Computed values

Calculations on LiAlP2Se6 (C2, No. 5) with r2SCAN+rVV10 yield a m_e* of 0.94 m_e.
With BEEF-vdW, we obtain for NaMgSb (F-43m, No. 216) a c44 of 17.04 GPa, a ν_H of 0.255, a longitudinal acoustic velocity (polycrystalline average) of 4.143 km/s, a polycrystalline shear wave velocity of 2.377 km/s and a Debye temperature derived from elastic moduli of 256.4 K.